Computed values

Compound & Case & Functional & Remark & Result \\
\hline
Ta$_{2}$O$_{5}$ glass & point defect $\mathrm{C_{i}}$, site-to-site average & HSE06 & this method missed its lab check; a learned potential made the glass & vertical level above valence band (charge -1 to 0) 2.49 eV; vertical level below conduction band (charge -1 to 0) 2.39 eV; vertical level above valence band (charge -1 to -2) 4.81 eV; vertical level below conduction band (charge -1 to -2) 0.10 eV; vertical level above valence band (charge -2 to -1) 2.49 eV; vertical level below conduction band (charge -2 to -1) 2.39 eV \\
SiN$_{1.333}$ glass & electrons trapped by the film itself, site-to-site average & HSE06 & this method missed its lab check in oxides; a learned potential made the glass; often inside a band & vertical level above valence band (charge -1 to -2) 4.41 eV; vertical level below conduction band (charge -1 to -2) -0.18 eV \\
TiO$_{2}$ glass & point defect $\mathrm{Sn_{Ti}}$, site-to-site average & HSE06 & this method missed its lab check; a learned potential made the glass; only 2 of 6 sites gave a value & vertical level above valence band (charge -2 to -1) 2.36 eV; vertical level below conduction band (charge -2 to -1) 1.89 eV \\